First-principles data

rev-vdW-DF2 gives a (010) slab of La<sub>2</sub>AlSi (Pmc2<sub>1</sub>) (t<sub>film</sub> = 6.1 Å) a DOS near E<sub>F</sub> (about ±0.2 eV) of 1.216 states/eV per atom. r²SCAN+D3(BJ) predicts that the (110) surface of Mg3ZnAl (C2/m) (16.7 Å film) has a DOS near E<sub>F</sub> (about ±0.2 eV) of 0.382 states/eV per atom. PBEsol predicts that LaYAgZn (F-43m) has a DOS near E<sub>F</sub> (about ±0.2 eV) of 1.071 states/eV per atom and a mean Fermi speed of 3.002 10⁵ m/s. HISS gives Cu<sub>2</sub>SnP<sub>2</sub> (P-3m1) a DOS near E<sub>F</sub> (about ±0.2 eV) of 0.312 states/eV per atom. PBEsol predicts that LuZrBi (P4/nmm) has a DOS near E<sub>F</sub> (about ±0.2 eV) of 0.837 states/eV per atom, a Voigt–Reuss–Hill shear modulus of 30.87 GPa, a polycrystalline Young's modulus (Hill) of 82.42 GPa, an elastic stiffness c11 of 97.38 GPa, an elastic stiffness c12 of 74.01 GPa and an elastic stiffness c13 of 65.46 GPa. LDA gives La<sub>2</sub>Cu<sub>2</sub>GeSn (P-6m2) (remark: doubtful: the average over energy may be far from the value at the Fermi level itself, and can even change the other way) a DOS near E<sub>F</sub> (about ±0.2 eV) of 0.429 states/eV per atom. LAK gives ScHfIr<sub>2</sub> (I4/mmm) a DOS near E<sub>F</sub> (about ±0.2 eV) of 0.358 states/eV per atom and a mean Fermi speed of 6.198 10⁵ m/s. v2-sregTM predicts that a (110) slab of TaNb<sub>2</sub>Mo<sub>3</sub> (P4/mmm) (t<sub>film</sub> = 4.5 Å) has a DOS near E<sub>F</sub> (about ±0.2 eV) of 1.293 states/eV per atom. r2SCAN gives MnSnPb (Ima2) a DOS near E<sub>F</sub> (about ±0.2 eV) of 0.674 states/eV per atom, a near-E<sub>F</sub> spin polarization of -30.89 % and a maximum local spin moment of 3.436 μB. r²SCAN+SOC gives MnCo (R-3m) (remark: not the ground state; doubtful) a DOS near E<sub>F</sub> (about ±0.2 eV) of 1.640 states/eV per atom. v2-sregTM gives BeAg2PbTe4 (I-42m) a DOS near E<sub>F</sub> (about ±0.2 eV) of 0.477 states/eV per atom. optB88-vdW gives Pd<sub>2</sub>In (Fd-3m) a DOS near E<sub>F</sub> (about ±0.2 eV) of 0.716 states/eV per atom.